Computed values

- NbTa2LaN6 (space group Pnma): r2SCAN calculated minimum direct band gap 1.63 eV
- Zn2Ge2AsP3 (space group C2): HSE06 calculated minimum direct band gap 1.94 eV, calculated band-gap energy (incl. SOC) 1.78 eV
- CrCo3O8 (space group C2/m): HSE06 calculated minimum direct band gap 2.12 eV
- ZnKP3O9 (space group R3): HSE06 calculated minimum direct band gap 7.23 eV, calculated band-gap energy (incl. SOC) 7.10 eV